1. Cd1 F6 Sn1 [R-3]: HSE06+BSE binding energy of the lowest direct exciton 1.356 eV, refractive index at 589 nm with excitons 1.572
2. Al1 Ba2 O6 Ta1 [Fm-3m], +0.5% uniaxial strain along [001]: HSE06+BSE binding energy of the lowest direct exciton 0.743 eV, refractive index at 589 nm with excitons 2.246
3. CO2 [R-3m]: HSE06+BSE binding energy of the lowest direct exciton 5.167 eV, energy of the lowest bright exciton 7.769 eV, onset of strong absorption (10 per μm) 7.553 eV, reflectance at 589 nm 4.076 %, refractive index at 589 nm 1.506; vs experimental value: CO2 (cubic): refractive index = 1.4 (at 589 nm, solid CO2)
4. Cs2ScAgH6 [Fm-3m]: HSE06+BSE binding energy of the lowest direct exciton 0.728 eV, energy of the lowest bright exciton 2.928 eV, refractive index at 589 nm with excitons 2.401
5. F1 H1 Mg1 [Ima2]: HSE06+BSE binding energy of the lowest direct exciton 1.031 eV, energy of the lowest bright exciton 5.207 eV, refractive index at 589 nm with excitons 1.742
6. α-hexacelsian (BaAl<sub>2</sub>Si<sub>2</sub>O<sub>8</sub>): HSE06+BSE binding energy of the lowest direct exciton 1.093 eV, energy of the lowest bright exciton 5.784 eV, refractive index at 589 nm with excitons 1.682; vs experimental value: BaAl2Si2O8 (celsian, C2/c): refractive index = 1.59 (at 589 nm, mean over optical directions)
7. F6 In1 La1 [Fm-3m]: HSE06+BSE (remark: doubtful) binding energy of the lowest direct exciton 2.410 eV, energy of the lowest bright exciton 6.142 eV, refractive index at 589 nm with excitons 1.483
8. Cl [Cmce], +2.25% uniaxial strain along [100], other dimensions held: G0W0+BSE binding energy of the lowest direct exciton 3.466 eV, energy of the lowest bright exciton 5.926 eV, refractive index at 589 nm with excitons 1.601